compound & symmetry & system & method & frequency below which heat is carried (50%) [cm-1] & frequency below which heat is carried (90%) [cm-1] \\
\hline
Cs₂PdI₂Br₄ & I4/mmm & at a temperature of 300 K & r2SCAN+rVV10 & 27 & 55 \\
Sr$_3$FeScO$_6$ & R$\bar{3}$c & temp. 600 K & r2SCAN+U & 83 & 333 \\